{"formula": "monoclinic C7H6BrNO", "sg": "P21/c", "xc": "r2SCAN+rVV10", "formation enthalpy [eV atom⁻¹]": -0.02}
{"formula": "Ni7Ge", "sg": "Fm-3m", "xc": "r2SCAN+rVV10", "formation enthalpy [eV atom⁻¹]": -0.11}
{"formula": "monoclinic Tl2HgBr2", "sg": "P21/m", "xc": "r2SCAN+rVV10", "formation enthalpy [eV atom⁻¹]": -0.68}
{"formula": "rhombohedral cesium hexachloroantimonate", "sg": "R-3", "xc": "rSCAN", "remark": "doubtful: it includes the strain energy of another functional's geometry", "formation enthalpy [eV atom⁻¹]": -1.30}